| Formula | Symmetry | Functional | Result |
|---|---|---|---|
| Ru3W | I4/mmm, No. 139 | MACE-MPA-0 (machine-learned potential) | volume of the unit cell 115.9 Å³; number of formula units Z 2; volume per atom 14.49 Å³ |
| MnV4 | I4/m, No. 87 | DFT-PBEsol | volume of the unit cell (Z = 2) 122.8 Å³; volume per atom 12.29 Å³ |
| ZnAlSbTe | R3m | DFT-r2SCAN | volume of the unit cell (hexagonal axes) 348.6 Å³; number of atoms in the cell 12 |
| Hg4SSeTe2 | P3m1, No. 156 | DFT-PBE | volume of the unit cell 265.7 Å³; number of formula units Z 1 |
| FeCaSrBaSe6 | F-43m, No. 216 | DFT-PBEsol | volume of the unit cell 1028 Å³; number of atoms in the cell 40 |
| GeAsP | Cmc21, No. 36 | r2SCAN+rVV10 | volume of the unit cell 572.4 Å³; number of formula units Z 8 |
| AgTi2 | I4/mmm, No. 139 | DFT-PBE | volume of the unit cell (Z = 2) 103.9 Å³; volume per atom 17.32 Å³ |
| Zn9Fe4Ti11 | Cmmm, No. 65 | DFT-r2SCAN | volume of the unit cell (48 atoms) 707.5 Å³ |
| AgCuF6 | R-3 | DFT-r2SCAN | volume of the unit cell (hexagonal axes) 299.3 Å³; number of formula units Z 3 |
| TaLaN2F2 | Cmc21, No. 36 | SevenNet-l3i5 (machine-learned potential) | volume of the unit cell 361.3 Å³; number of formula units Z 4; volume per atom 15.05 Å³ |
| PtCo2RuSi8 | Pmmm, No. 47 | DFT-PBEsol | volume of the unit cell (Z = 1) 166.0 Å³ |
| SnNbTiHf | P4mm, No. 99 | MACE-MPA-0 (machine-learned potential) | volume of the unit cell (Z = 1) 78.55 Å³ |
| Al2RuNi | P4/mmm, No. 123 | DFT-PBEsol | volume of the unit cell 50.09 Å³; number of atoms in the cell 4; volume per atom 12.52 Å³ |
| austenite (Fe) | - | DFT-r2SCAN | volume of the unit cell 48.52 Å³; number of atoms in the cell 4 |
| Al4B4N5As3 | P3m1 | MACE-MPA-0 (machine-learned potential) | volume of the unit cell (16 atoms) 192.1 Å³ |
| PtPdFe2 | P4/mmm, No. 123 | DFT-r2SCAN | volume of the unit cell (4 atoms) 55.24 Å³ |